Calculated properties

crystal; symmetry; functional; result
NaCuSe; Cmme; PBEsol; unit cell volume (12 atoms) 291.9 Å³
HfMoCo2Si2; Pmn21; PBE; "unit cell volume 161.5 Å³; number of atoms in the cell 12"
Zn3HfNbN5; P21; r2SCAN; "unit-cell volume 257.4 Å³; number of formula units Z 2"
NaSb3O9; P6/mmm; PBE; "conventional cell volume 192.1 Å³; number of formula units Z 1"
TbRuAl4Ge2; R-3m; r2SCAN; unit-cell volume (hexagonal axes, 24 atoms) 457.0 Å³
Cd3IrO6; P2/c; r2SCAN; unit cell volume (40 atoms) 497.6 Å³
FeCo4; I4/m; r2SCAN; "volume of the unit cell 111.4 Å³; number of atoms in the cell 10"
HfZr3C2N2; Cm; PET-MAD-S 1.6 (machine-learned potential); unit cell volume (16 atoms) 199.6 Å³
CsIF6; R-3m; LDA; "cell volume V (hexagonal axes) 429.0 Å³; number of formula units Z 3; volume per atom 17.88 Å³"
Cd4ZnSe2Te3; Imm2; Stillinger-Weber (force field); "volume of the unit cell 604.8 Å³; number of atoms in the cell 20"
CaPb2SnPo2Te2; Pmmm; r2SCAN+rVV10; cell volume (8 atoms) 273.9 Å³
ZrNb2C2; R-3m; r2SCAN; "unit-cell volume (hexagonal axes) 205.5 Å³; number of formula units Z 3"
Ba4Bi3; I-43d; SevenNet-0 (machine-learned potential); unit-cell volume (Z = 4) 1247 Å³
Ag4Cu3; C2/m; r2SCAN+D4; "unit-cell volume 204.6 Å³; number of atoms in the cell 14"
SnSi3; Pmma; SevenNet-0 (machine-learned potential); "unit cell volume 186.4 Å³; number of atoms in the cell 8"
CuCd3Zn2O6; P3m1; MACE-MPA-0 (machine-learned potential); "unit cell volume 346.9 Å³; number of formula units Z 2; volume per atom 14.45 Å³"